Calculated properties

[Boltzmann equation in the hybrid HSE06+D3] InSiS3 (space group R-3), temperature: 300 (remark: relaxed again to a c axis 7% shorter than its try's): mean lattice thermal conductivity in HSE06 at 300 K = 5.29 W/(m K), lattice thermal conductivity in its worst direction at 300 K by the Boltzmann equation in HSE06 = 2.74 W/(m K), ratio of the best direction's lattice thermal conductivity to the worst's at 300 K by the Boltzmann equation in HSE06 = 2.40, mean width of the phonons, as a share of their frequency, at 300 K by the Boltzmann equation in HSE06 = 1.83 %, share of the lattice thermal conductivity that is tunnelling between modes at 300 K by the Boltzmann equation in HSE06 = 3.18 %